Calculated properties

| crystal | space group | functional | result |
|---|---|---|---|
| YFeCuGe2 | I-4m2 | r2SCAN | largest local spin moment inside an integration sphere 2.47 μ_B |
| MnC12N4H8Se2Cl2 | P-1 | r2SCAN+rVV10 | largest local spin moment inside an integration sphere 4.28 μ_B |
| MnPd4Sb | C2/m | r2SCAN | largest local spin moment inside an integration sphere 4.18 μ_B |
| Ca<sub>3</sub>Mn<sub>2</sub>Cu<sub>2</sub>As<sub>4</sub> | No. 164 | r2SCAN | largest local spin moment inside an integration sphere 4.02 μ_B |
| Cr2NiRh2 | C2/m | r2SCAN | largest local spin moment inside an integration sphere 2.67 μ_B |
| CuCo<sub>2</sub>O<sub>4</sub> | No. 8 | r2SCAN+U | largest local spin moment inside an integration sphere 2.44 μ_B |
| SrUO2N | I4/mcm | r2SCAN | largest local spin moment inside an integration sphere 0.94 μ_B; avg. spin splitting (VBM − 1 eV to VBM) 0.001 eV; mean spin-splitting energy over the first 1 eV of the unoccupied bands 0.016 eV; E(best non-AM order) − E(best AM order) 2.0 meV per magnetic atom |
| MnPd9In2 | P4/mmm | r2SCAN | largest local spin moment inside an integration sphere 4.12 μ_B |